monoclinic platinum vanadium telluride (PtV$_5$Te$_{12}$) (space group #8) was studied in r2SCAN+rVV10, where its Fermi-level density of states equals 0.45 per eV per atom.
Within r2SCAN, trigonal chromium manganese aluminum carbide (CrMnAlC) (space group #164) is found to have a d ln M/d ln V of 3.01 and a bulk modulus B of 169 GPa.
stannite CuMn$_2$InSe$_4$ (-0.5% uniaxial strain along [110]) was studied in r2SCAN, where its net spin moment equals 0.0 μB per atom.
Within MACE-MPA-0 (machine-learned potential), hexagonal intermetallic LaRhGa (space group #189) is found to have an E$_{form}$ of -0.8 eV atom⁻¹.
Within r2SCAN+rVV10, C11H13ON4Cl (space group P1) is found to have a hole mass along an axis tilted 7° from [110] of 2.0 m_0 and a hole mass along an axis tilted 6° from [1$\bar{1}$0] of 6.3 m_0.
Within r2SCAN with spin–orbit coupling, CB electrons in LiNO₃·3H₂O (space group Cmcm, no. 63) is found to have a maximum S²σ/τ at 300 K of 6.4 ×10¹⁰ W/(m K² s), a maximum S²σ/τ at 600 K of 10 ×10¹⁰ W/(m K² s) and a maximum S²σ/τ at 900 K of 11 ×10¹⁰ W/(m K² s).
tetragonal intermetallic CoIrSn$_4$ (space group #123) was studied in r2SCAN, where its d$_{NN}$(Co–Sn) equals 2.67 Å and its d$_{NN}$(Ir–Sn) equals 2.75 Å.
tetragonal intermetallic TiRhPtAu (space group #119) was studied in r2SCAN, where its Fermi-level density of states equals 0.49 per eV per atom.